According to r²SCAN, Hf2CBi [P6_3/mmc, #194] has a principal EFG component Vzz at the Bi site of -41.4 ×10²¹ V/m², a bismuth electric field gradient (EFG) asymmetry parameter of 0.00, a Bi quadrupolar coupling constant CQ (absolute value) of 422 MHz and a max. NQR freq. (Bi) of 70.3 MHz. According to r²SCAN, CoIr [R-3m, #166] has a principal EFG component Vzz at the Co site of -1.09 ×10²¹ V/m², a cobalt electric field gradient (EFG) asymmetry parameter of 0.00, a Co quadrupolar coupling constant CQ (absolute value) of 11.0 MHz and a max. NQR freq. (Co) of 2.36 MHz. At the r²SCAN level, Ti2CrGe6 [C222, #21] shows a principal EFG component Vzz at the Ti site of 1.21 ×10²¹ V/m², a titanium electric field gradient (EFG) asymmetry parameter of 0.01, a Ti quadrupolar coupling constant CQ (absolute value) of 7.20 MHz, a max. NQR freq. (Ti) of 1.54 MHz, a principal EFG component Vzz at the Cr site of -0.55 ×10²¹ V/m² and a chromium electric field gradient (EFG) asymmetry parameter of 0.38. At the r²SCAN level, AgTiWO6 [C2/c] shows a principal EFG component Vzz at the W site of 16.4 ×10²¹ V/m² and a tungsten electric field gradient (EFG) asymmetry parameter of 0.90. According to r²SCAN, V4CN [P2_1/c, #14] has a principal EFG component Vzz at the C site of -0.47 ×10²¹ V/m², a carbon electric field gradient (EFG) asymmetry parameter of 0.62, a principal EFG component Vzz at the N site of -0.79 ×10²¹ V/m², a nitrogen electric field gradient (EFG) asymmetry parameter of 0.57, a N quadrupolar coupling constant CQ (absolute value) of 0.388 MHz and a max. NQR freq. (N) of 0.346 MHz. According to r2SCAN+rVV10, RbBeInI4 [P2_1/m, #11] has a principal EFG component Vzz at the Rb site of 1.05 ×10²¹ V/m², a rubidium electric field gradient (EFG) asymmetry parameter of 0.67, a Rb quadrupolar coupling constant CQ (absolute value) of 3.39 MHz, a max. NQR freq. (Rb) of 1.82 MHz, a principal EFG component Vzz at the Be site of 0.057 ×10²¹ V/m² and a beryllium electric field gradient (EFG) asymmetry parameter of 0.79. At the r²SCAN level, HfPtAl2 [Cmcm, #63] shows a principal EFG component Vzz at the Al site of 1.13 ×10²¹ V/m² and an aluminum electric field gradient (EFG) asymmetry parameter of 0.02. According to r²SCAN, Y3Rh2Si3 [Cmcm, #63] has a principal EFG component Vzz at the Rh site of 4.98 ×10²¹ V/m² and a rhodium electric field gradient (EFG) asymmetry parameter of 0.79. According to r²SCAN, Zr4AuSnC2 [P-6m2, #187] has a principal EFG component Vzz at the Sn site of -34.4 ×10²¹ V/m², a tin electric field gradient (EFG) asymmetry parameter of 0.00 and a carbon electric field gradient (EFG) asymmetry parameter of 0.00. According to r2SCAN+rVV10, C6H10N18O2 [P-1, #2] has a principal EFG component Vzz at the O site of 26.5 ×10²¹ V/m², an oxygen electric field gradient (EFG) asymmetry parameter of 0.21, an O quadrupolar coupling constant CQ (absolute value) of 16.4 MHz and a max. NQR freq. (O) of 4.87 MHz. According to r2SCAN+rVV10, Cs6RaCl8 [Fm-3m, #225] has a principal EFG component Vzz at the Cs site of 2.37 ×10²¹ V/m², a cesium electric field gradient (EFG) asymmetry parameter of 0.78, a Cs quadrupolar coupling constant CQ (absolute value) of 0.197 MHz, a max. NQR freq. (Cs) of 0.039 MHz and a principal EFG component Vzz at the Ra site of 0.00 ×10²¹ V/m². According to r2SCAN+rVV10, K7ZrP4 [Pmn2_1, #31] has a principal EFG component Vzz at the Zr site of 1.50 ×10²¹ V/m², a zirconium electric field gradient (EFG) asymmetry parameter of 0.72, a Zr quadrupolar coupling constant CQ (absolute value) of 6.37 MHz and a max. NQR freq. (Zr) of 1.76 MHz. According to r2SCAN+rVV10, Bi2SeS2 [Immm, #71] has a principal EFG component Vzz at the Bi site of 14.4 ×10²¹ V/m², a bismuth electric field gradient (EFG) asymmetry parameter of 0.01, a Bi quadrupolar coupling constant CQ (absolute value) of 147 MHz, a max. NQR freq. (Bi) of 24.5 MHz, a principal EFG component Vzz at the Se site of -27.1 ×10²¹ V/m² and a selenium electric field gradient (EFG) asymmetry parameter of 0.12. According to r²SCAN, VMnCAs [P-3m1] has a principal EFG component Vzz at the V site of 0.16 ×10²¹ V/m², a vanadium electric field gradient (EFG) asymmetry parameter of 0.87, a V quadrupolar coupling constant CQ (absolute value) of 0.199 MHz, a max. NQR freq. (V) of 0.039 MHz, a principal EFG component Vzz at the Mn site of -1.28 ×10²¹ V/m² and a manganese electric field gradient (EFG) asymmetry parameter of 0.44. According to r²SCAN, Ag2ScTi2S6 [P-31m, #162] has a principal EFG component Vzz at the Ag site of -2.01 ×10²¹ V/m², a silver electric field gradient (EFG) asymmetry parameter of 0.00, a principal EFG component Vzz at the Sc site of -0.59 ×10²¹ V/m², a scandium electric field gradient (EFG) asymmetry parameter of 0.00, a Sc quadrupolar coupling constant CQ (absolute value) of 3.15 MHz and a max. NQR freq. (Sc) of 0.675 MHz. At the r²SCAN level, Ni2PdAl3 [P4/mmm, #123] shows a principal EFG component Vzz at the Pd site of 1.98 ×10²¹ V/m², a palladium electric field gradient (EFG) asymmetry parameter of 0.00, a Pd quadrupolar coupling constant CQ (absolute value) of 31.6 MHz and a max. NQR freq. (Pd) of 9.49 MHz.